Calculated properties

| Formula | Space group | Method | Result |
|---|---|---|---|
| AgGaTe₂ | I-42d, no. 122 | PBEsol | unit cell volume 477.1 Å³; number of formula units Z 4; volume per atom 29.82 Å³ |
| K₂NaAlAsP | Ima2, no. 46 | PBE | unit cell volume 645.8 Å³; number of formula units Z 4 |
| Hf4NiSi | P4/mcc | r²SCAN | unit cell volume (12 atoms) 218.6 Å³ |
| MgCu₄Sn | F-43m, no. 216 | LDA | unit cell volume 327.2 Å³; number of atoms in the cell 24 |
| ZrAlSe | P4/nmm, no. 129 | HSE06 | unit cell volume 117.7 Å³; number of atoms in the cell 6 |
| Fe₂InB₂ | Cmmm, no. 65 | PET-OMat-S (machine-learned potential) | unit cell volume (Z = 2) 105.2 Å³; volume per atom 10.52 Å³ |
| Li₄Ba₃Sn₈ | C2/m, no. 12 | r²SCAN | unit cell volume 856.2 Å³; number of formula units Z 2; volume per atom 28.54 Å³ |
| SrZn2 | P6/mmm | PBEsol | unit cell volume 72.25 Å³; number of atoms in the cell 3 |
| Ca₂BiAlO₆ | P2₁/c, no. 14 | r²SCAN | unit cell volume 234.4 Å³; number of formula units Z 2 |
| Cs2NaInBi2 | Ibam | r²SCAN | unit cell volume (24 atoms) 1005 Å³ |
| In₄Ga₃P₃As₄ | R3m, no. 160 | PET-OMAD-S (machine-learned potential) | unit cell volume (hexagonal axes, Z = 3) 1037 Å³; volume per atom 24.68 Å³ |
| MoIrSe4 | P2/m | rVV10 | unit cell volume 130.5 Å³; number of formula units Z 1 |
| antiperovskite Cr₃GaN | - | PBEsol | unit cell volume 53.80 Å³; number of formula units Z 1 |
| AgP₂BiSe₆ | R-3, no. 148 | rev-vdW-DF2 | unit cell volume (hexagonal axes) 1544 Å³; number of formula units Z 6 |
| MnFeAgAl₃ | I4/mmm, no. 139 | PET-OMat-S (machine-learned potential) | unit cell volume 332.8 Å³; number of atoms in the cell 24 |
| BiTlTe₂ | I4/mcm, no. 140 | PET-MAD-S 1.6 (machine-learned potential) | unit cell volume (16 atoms) 579.3 Å³; volume per atom 36.21 Å³ |